Calculated properties

When KCo$_4$O$_8$ (#2) is calculated with r2SCAN meta-GGA (remark: the magnetic order is undecided), the largest atom-resolved magnetic moment is 0.58 μ_B, the μ_0M_s is 0.00 T, the abs((N_↑ − N_↓)/(N_↑ + N_↓)) at E$_F$ is 0.0 % and the energy of the lowest non-ferromagnetic order relative to the ferromagnetic state is -3 meV per magnetic atom. When chromium(III) arsenite (CrAsO$_3$) (#62) is calculated with r2SCAN meta-GGA, the largest atom-resolved magnetic moment is 2.45 μ_B, the μ_0M_s is 0.00 T and the energy of the lowest non-ferromagnetic order relative to the ferromagnetic state is -3 meV per magnetic atom. We ran r2SCAN meta-GGA on K3Mn2F7 (I4/mmm) and found that its largest atom-resolved magnetic moment is 4.18 μ_B, its μ_0M_s is 0.00 T and its energy of the lowest non-ferromagnetic order relative to the ferromagnetic state is -44 meV per magnetic atom. We ran r2SCAN meta-GGA on lithium thallium palladium fluoride (LiTlPdF6) (P312) and found that its largest atom-resolved magnetic moment is 1.40 μ_B, its μ_0M_s is 0.00 T and its energy of the lowest non-ferromagnetic order relative to the ferromagnetic state is -6 meV per magnetic atom. We ran r2SCAN meta-GGA on RbRuO$_3$ (#194) and found that its largest atom-resolved magnetic moment is 1.21 μ_B, its μ_0M_s is 0.00 T and its energy of the lowest non-ferromagnetic order relative to the ferromagnetic state is -251 meV per magnetic atom. We ran r2SCAN meta-GGA on RbCrF4 (P4/mmm) and found that its largest atom-resolved magnetic moment is 2.36 μ_B, its μ_0M_s is 0.00 T and its energy of the lowest non-ferromagnetic order relative to the ferromagnetic state is -41.7 meV per magnetic atom. We ran r2SCAN meta-GGA on Li$_2$(IO$_3$)$_2$(O$_2$) (#1) and found that its largest atom-resolved magnetic moment is 0.57 μ_B, its μ_0M_s is 0.00 T and its energy of the lowest non-ferromagnetic order relative to the ferromagnetic state is -1 meV per magnetic atom. We ran r²SCAN+U on Rb2KVF6 (P21/c) (remark: the magnetic order is undecided) and found that its largest atom-resolved magnetic moment is 1.54 μ_B, its μ_0M_s is 0.13 T and its energy of the lowest non-ferromagnetic order relative to the ferromagnetic state is 0.0 meV per magnetic atom.